DFT results

Formula  Symmetry  Functional  Remark  Mixing enthalpy with respect to P3̄1m Sn₂TiSe₆ and P3̄1m Sn₂TiTe₆ [meV per atom]
Sn2TiTe2Se4  C2/m  HSE06  doubtful: it includes the strain energy of another functional's geometry  17.47